Simulation summary

When HfZr3Cu2 [P2/m] is calculated with PET-OMat-S (machine-learned potential), the unit cell volume is 230.9 Å³ and the number of atoms in the cell is 12. We ran PET-OMat-S (machine-learned potential) on BeHgZnTe3 [Imm2, No. 44] and found that its unit cell volume (Z = 2) is 351.8 Å³ and its volume per atom is 29.32 Å³. When Ta5VPt2 [P-4m2, No. 115] is calculated with DFT (PBEsol), the unit cell volume (8 atoms) is 131.3 Å³. We ran r2SCAN meta-GGA on V3Fe2Ru2 [R-3m] and found that its unit cell volume (hexagonal axes, Z = 3) is 271.9 Å³ and its volume per atom is 12.95 Å³. We ran optB86b-vdW on Rb2CN2 (rubidium carbodiimide) [C2/m, No. 12] and found that its unit cell volume is 202.8 Å³, its number of formula units Z is 2 and its volume per atom is 20.28 Å³. We ran PET-OMAD-S+D3(BJ) (machine-learned potential) on BaCaHfTiO6 [I-4, No. 82] and found that its unit cell volume (20 atoms) is 248.3 Å³. When defect chalcopyrite zinc aluminum telluride is calculated with r²SCAN+rVV10, the unit cell volume (14 atoms) is 428.3 Å³. When Bi3InO7 [C2221, No. 20] is calculated with r2SCAN meta-GGA, the unit cell volume (Z = 4) is 636.7 Å³.